Within r2SCAN, La3NiCu3 (C2/m) is found to have an average atomic basin volume of lanthanum from Bader analysis of 24.9 Å^3, an average atomic basin volume of nickel from Bader analysis of 19.0 Å^3 and an average atomic basin volume of copper from Bader analysis of 21.8 Å^3. BaSrPd₂Ga₂ (P3̄m1) was studied in r2SCAN, where its average atomic basin volume of barium from Bader analysis equals 28.5 Å^3, its average atomic basin volume of strontium from Bader analysis equals 19.9 Å^3, its average atomic basin volume of palladium from Bader analysis equals 29.8 Å^3 and its average atomic basin volume of gallium from Bader analysis equals 23.5 Å^3. BaMnSe2 (P21/c) was studied in r2SCAN+rVV10, where its average atomic basin volume of barium from Bader analysis equals 28.4 Å^3, its average atomic basin volume of manganese from Bader analysis equals 15.6 Å^3 and its average atomic basin volume of selenium from Bader analysis equals 39.7 Å^3. Within r2SCAN, Sr₂PdZnN (P2₁/m) is found to have an average atomic basin volume of strontium from Bader analysis of 19.8 Å^3, an average atomic basin volume of palladium from Bader analysis of 34.9 Å^3, an average atomic basin volume of zinc from Bader analysis of 18.8 Å^3 and an average atomic basin volume of nitrogen from Bader analysis of 19.2 Å^3. Rb₂NaTi₃F₁₂ (P2₁/m) was studied in r2SCAN+U, where its average atomic basin volume of rubidium from Bader analysis equals 27.3 Å^3, its average atomic basin volume of sodium from Bader analysis equals 8.3 Å^3, its average atomic basin volume of titanium from Bader analysis equals 8.0 Å^3 and its average atomic basin volume of fluorine from Bader analysis equals 15.8 Å^3. Within r2SCAN+rVV10, AgCuPSe₄ (I4̄) is found to have an average atomic basin volume of silver from Bader analysis of 21.6 Å^3, an average atomic basin volume of copper from Bader analysis of 14.5 Å^3, an average atomic basin volume of phosphorus from Bader analysis of 15.1 Å^3 and an average atomic basin volume of selenium from Bader analysis of 29.7 Å^3. Ca₂La₃N₄ (C2/m) was studied in r2SCAN, where its average atomic basin volume of calcium from Bader analysis equals 15.1 Å^3, its average atomic basin volume of lanthanum from Bader analysis equals 24.7 Å^3 and its average atomic basin volume of nitrogen from Bader analysis equals 18.7 Å^3. AuTi4N3 (P63/mmc) was studied in r2SCAN, where its average atomic basin volume of gold from Bader analysis equals 22.9 Å^3, its average atomic basin volume of titanium from Bader analysis equals 8.6 Å^3 and its average atomic basin volume of nitrogen from Bader analysis equals 11.3 Å^3. Within r2SCAN+U+rVV10, NaMoCl₆ (P4₂/m) is found to have an average atomic basin volume of sodium from Bader analysis of 9.4 Å^3, an average atomic basin volume of molybdenum from Bader analysis of 11.2 Å^3 and an average atomic basin volume of chlorine from Bader analysis of 29.9 Å^3. Within r2SCAN, ScPd₆Au (P4/mmm) is found to have an average atomic basin volume of scandium from Bader analysis of 9.8 Å^3, an average atomic basin volume of palladium from Bader analysis of 16.3 Å^3 and an average atomic basin volume of gold from Bader analysis of 17.4 Å^3. UGeH (Cmcm) was studied in r2SCAN, where its average atomic basin volume of uranium from Bader analysis equals 20.8 Å^3, its average atomic basin volume of germanium from Bader analysis equals 21.4 Å^3 and its average atomic basin volume of hydrogen from Bader analysis equals 6.1 Å^3. Within r2SCAN, K₅NaH₆ (C2/m) is found to have an average atomic basin volume of potassium from Bader analysis of 23.5 Å^3, an average atomic basin volume of sodium from Bader analysis of 11.6 Å^3 and an average atomic basin volume of hydrogen from Bader analysis of 20.7 Å^3. Within r2SCAN, Pd₁₃S₃ (Fd3̄m) is found to have an average atomic basin volume of palladium from Bader analysis of 15.1 Å^3 and an average atomic basin volume of sulfur from Bader analysis of 13.6 Å^3. In3SbS6 (P21/m) was studied in r2SCAN+rVV10, where its average atomic basin volume of indium from Bader analysis equals 16.2 Å^3, its average atomic basin volume of antimony from Bader analysis equals 20.3 Å^3 and its average atomic basin volume of sulfur from Bader analysis equals 26.8 Å^3. ZrNbNi₆ (P6̄m2) was studied in r2SCAN, where its average atomic basin volume of zirconium from Bader analysis equals 11.9 Å^3, its average atomic basin volume of niobium from Bader analysis equals 12.7 Å^3 and its average atomic basin volume of nickel from Bader analysis equals 12.4 Å^3. wurtzite boron phosphide was studied in r2SCAN, where its average atomic basin volume of boron from Bader analysis equals 6.5 Å^3 and its average atomic basin volume of phosphorus from Bader analysis equals 16.9 Å^3. NaBi3O4Cl2 (Amm2) was studied in r2SCAN, where its average atomic basin volume of sodium from Bader analysis equals 9.1 Å^3, its average atomic basin volume of bismuth from Bader analysis equals 20.0 Å^3, its average atomic basin volume of oxygen from Bader analysis equals 13.8 Å^3 and its average atomic basin volume of chlorine from Bader analysis equals 30.6 Å^3. Within r2SCAN, BaSi3 (P63/mmc) is found to have an average atomic basin volume of barium from Bader analysis of 26.9 Å^3 and an average atomic basin volume of silicon from Bader analysis of 22.3 Å^3. Within r2SCAN, NbMo3Ga2C2 (P3m1) is found to have an average atomic basin volume of niobium from Bader analysis of 13.5 Å^3, an average atomic basin volume of molybdenum from Bader analysis of 13.9 Å^3, an average atomic basin volume of gallium from Bader analysis of 17.0 Å^3 and an average atomic basin volume of carbon from Bader analysis of 9.6 Å^3. PdMo₆Te₆ (C2) was studied in r2SCAN+rVV10, where its average atomic basin volume of palladium from Bader analysis equals 20.3 Å^3, its average atomic basin volume of molybdenum from Bader analysis equals 15.2 Å^3 and its average atomic basin volume of tellurium from Bader analysis equals 34.8 Å^3. Within r2SCAN+rVV10, La₂PdS₃ (C2/c) is found to have an average atomic basin volume of lanthanum from Bader analysis of 21.2 Å^3, an average atomic basin volume of palladium from Bader analysis of 24.4 Å^3 and an average atomic basin volume of sulfur from Bader analysis of 28.0 Å^3. Within r2SCAN, cubic magnesium nitride is found to have an average atomic basin volume of magnesium from Bader analysis of 5.4 Å^3 and an average atomic basin volume of nitrogen from Bader analysis of 22.6 Å^3. Within r2SCAN, Sc₂MoGe₂ (P4/mbm) is found to have an average atomic basin volume of scandium from Bader analysis of 11.1 Å^3, an average atomic basin volume of molybdenum from Bader analysis of 23.0 Å^3 and an average atomic basin volume of germanium from Bader analysis of 22.4 Å^3. Sc₂TeSe (R3̄m) was studied in r2SCAN, where its average atomic basin volume of scandium from Bader analysis equals 12.1 Å^3, its average atomic basin volume of tellurium from Bader analysis equals 37.4 Å^3 and its average atomic basin volume of selenium from Bader analysis equals 29.8 Å^3.